TaNbC2 (space group R-3m) by r2SCAN => volume of the unit cell (hexagonal axes) 134.2 Å³, number of formula units Z 3